formula, space group, case, method, remark, result, experiment
Ca₂Sb₂S₅, "P2₁/c, #14", -, r2SCAN + SOC, -, undoped conductivity σ divided by scattering time τ at 900 K 0.00035 ×10¹⁸ per Ω m s, -
Fe₂GeP, "P2₁/c, #14", -, r2SCAN, -, single-crystal elastic constant C11 230 GPa; single-crystal elastic constant C12 70.5 GPa; single-crystal elastic constant C13 107 GPa; single-crystal elastic constant C22 269 GPa; single-crystal elastic constant C23 88.9 GPa; single-crystal elastic constant C33 284 GPa, -
BiAs₃, "R-3m, #166", -, r2SCAN, -, crystallographic density D_x 6.63 g/cm^3; energy relative to the most stable decomposition products 23 meV/atom; atomization energy per atom 2.72 eV/atom; electronic density of states at the Fermi level N(E_F) 0.14 per eV per atom, -
HfZn₂O₄, "P4₁22, #91", -, HSE06, -, volume 11.8 A^3/atom, -
RuSr₂H₆, "Fm-3m, #225", -, r2SCAN, -, incompressibility 52 GPa, -
CoFe₃, "P4/mmm, #123", (101) surface plane, r2SCAN, -, E_surf 2.82 J m-2, -
Cu₂Ba₂STeSe, "Cm, #8", +1% biaxial strain in the (001) plane, r2SCAN, -, volume 26.4 A^3/atom, -
strontium titanate (SrTiO₃), "P2₁/m, #11", at 300 K, r2SCAN, -, "intragrain lattice thermal conductivity along a for a grain size of 100 nm 3.1 W/mK; lattice thermal conductivity along the b axis within a single 100 nm grain 5.7 W/mK; single-grain lattice thermal conductivity κ_l (c axis, 100 nm grain) 2.3 W/mK", -
PrErCu2O2S2, P4mm, -, r2SCAN, -, E_f -2.21 eV/atom, -
Rb2MoO2F4, Ama2, interstitial F, HSE06, -, (+/0) defect level above the top of the valence band 1.06 eV; (+/0) defect level below the bottom of the conduction band 4.05 eV; (0/-) defect level above the top of the valence band 2.79 eV; (0/-) defect level below the bottom of the conduction band 2.32 eV, -
fluorite-structured CdF₂ (111) with a Pd (111) overlayer, -, -, r2SCAN+rVV10, this method failed a lab check: a work of adhesion's change between two substrates, "interfacial cleavage energy 0.820 J m-2; min(W_sep, 2γ_metal) 0.817 J m-2; θ_c 125 °", -
La2Si2O7, C2/m, interstitial O, HSE06, further charges may be stable, (2+/+) defect level above the top of the valence band 0.29 eV; (2+/+) defect level below the bottom of the conduction band 5.93 eV; (+/0) defect level above the top of the valence band 0.72 eV; (+/0) defect level below the bottom of the conduction band 5.51 eV; (0/2-) defect level above the top of the valence band 3.01 eV; (0/2-) defect level below the bottom of the conduction band 3.21 eV, -
wurtzite cadmium selenide, -, titanium on the cadmium site, r2SCAN+rVV10 with HSE06 band edges, -, (2+/+) defect level above the top of the valence band 0.76 eV; (2+/+) defect level below the bottom of the conduction band 0.82 eV; (+/0) defect level above the top of the valence band 1.50 eV; (+/0) defect level below the bottom of the conduction band 0.09 eV, "CdSe (P63mc): defect level above the valence band 1.69 eV (for Ti, donor (0/+), substitutional on cation site)"
In₃NiPd, "P-3m1, #164", "(10-10) surface plane, 15.4 Å film", HSEsol, -, calculated band-gap energy 0.00 eV, -
PaHIBr, R3m, -, r2SCAN+rVV10, -, CIE 1976 lightness 40; CIELAB a* -2; b* -9; CIELAB chroma C* 9, -
Ni₃Sb₄O₆F₆, "I-43m, #217", -, r2SCAN+U, -, Pugh's ratio B/G 2.29; longitudinal sound velocity v_L 4.94 km s⁻¹; speed of sound (transverse waves) 2.59 km s⁻¹; Debye sound velocity v_D 2.90 km s⁻¹; θ_Debye 358 K; minimum phonon thermal conductivity 0.97 W/mK, -
ZrAg₃NaS₄, "P-43m, #215", -, PBEsol, -, incompressibility 40 GPa, -
InZn₃Zr₁₂, "P4/mmm, #123", -, r2SCAN, -, position of the reflectivity dip 430 nm; minimum reflectance of the dip 49 %, -
WTiHfC₂, "R3m, #160", -, SevenNet-0 (machine-learned potential), -, min. optical phonon freq. at Γ (imag. as negative) 93.27 cm^-1, -
NiCoCr₂, "Pmmm, #47", -, r2SCAN, -, magnetization M 0.00 Bohr magnetons per atom, -
cubic sodium tungstate, -, -, "HSE06, corrected for spin-orbit coupling", -, E_f -2.16 eV/atom, formation enthalpy -369 kcal/mol (298 K)
Ga₂Ir₂Ba, "I4/mmm, #139", -, r2SCAN, -, Ga quadrupolar coupling magnitude 15.5 MHz; highest ν_NQR(Ga) 7.74 MHz, -
CdSe₂O₅, "C2/c, #15", hole transport, HSE06 + SOC, -, max. power factor/τ (T = 300 K) 16 ×10¹⁰ W/(m K² s); max. power factor/τ (T = 600 K) 27 ×10¹⁰ W/(m K² s); max. power factor/τ (T = 900 K) 32 ×10¹⁰ W/(m K² s), -
SnRhCa, "P4/nmm, #129", -, r2SCAN, -, ⟨V_Bader⟩(Ca) 15.1 Å3; ⟨V_Bader⟩(Rh) 21.7 Å3; ⟨V_Bader⟩(Sn) 32.9 Å3, -
Ni₂MgY₂, "P4/mbm, #127", -, r2SCAN, -, CIE 1976 lightness 81; CIELAB a* 3; b* 0.00; CIELAB chroma C* 3, -
Mg₆Y₅Sr, "Immm, #71", -, r2SCAN, -, shear modulus 22.9 GPa; modulus of elasticity in tension 57.6 GPa; Poisson's ratio σ 0.26; crystallographic density D_x 3.23 g/cm^3; modulus of hydrostatic compression 39.2 GPa; A_U 2.7, -
Ta5Si, Cmmm, -, r2SCAN, -, volume-normalised absorption cross-section of a small spherical particle in water over 400–700 nm 13 μm²/μm³; volume-normalised absorption cross-section of a small spherical particle in water over 700–1350 nm 3.8 μm²/μm³, -
NaSi₆, "Cmcm, #63", -, r2SCAN, -, PDOS(E_F) of silicon 3p orbitals per eV per atom of Si 0.17, -
ZnPtY₂, "P4/mmm, #123", -, SevenNet-l3i5 (machine-learned potential), -, min. optical phonon freq. at Γ (imag. as negative) 67.88 cm^-1, -
CaAg2In3, Immm, -, r2SCAN, -, plasma frequency 4.90 eV; square root of the mean-square Fermi velocity 7.38 ×10⁵ m/s; product of electrical resistivity ρ and carrier mean free path λ 16.2 ×10⁻¹⁶ Ω m²; minimum plasma frequency 4.07 eV; maximum plasma energy ħω_p 5.95 eV; figure of merit ρλ along the optimal transport axis 11.4 ×10⁻¹⁶ Ω m², -
Li₇N₄H₅, "Pna2₁, #33", -, r2SCAN, -, E_f -0.57 eV/atom, -
HfNiCsS₃, "P-1, #2", -, r2SCAN, -, magnetic transition temperature (MFA) 611 K; Weiss temperature 403 K; magnon energy bandwidth 687 meV; maximum magnon velocity 40 km s⁻¹; minimum spin-wave velocity 2.2 km s⁻¹, -